First-principles data

- rock-salt AsSc: the RPA on formation and cohesion (on r²SCAN's orbitals) RPA cohesive energy 4.85 eV atom⁻¹; vs measured: cohesive energy = 945 kJ/mol (heats of formation)
- Cl6CsHgTl (P312, trigonal), (11-20)-oriented surface, 3.4 Å thick film: r²SCAN+rVV10 (remark: doubtful: it includes the strain energy of another functional's geometry) γ_surf 0.14 J/m^2
- Hg3O6Te (Ia-3, cubic): r²SCAN DOS effective mass m_d* of the conduction band 0.66 mₑ, N_c at 300 K 1.3e+19 cm⁻³, energy separation to the next conduction band 1.34 eV, hole effective mass 2.4 mₑ, density of states effective mass of holes 3.6 mₑ, hole effective density of states (Nv) at 300 K 1.7e+20 cm⁻³
- Cl4Cs2F2Pu (C2/m, monoclinic): r²SCAN+U magnitude of C_Q(Cl) 11.3 MHz, highest NQR transition frequency for Cl 5.75 MHz, V_zz at the F nucleus -3.32 ×10²¹ V/m², asymmetry parameter η of the F EFG tensor 0.93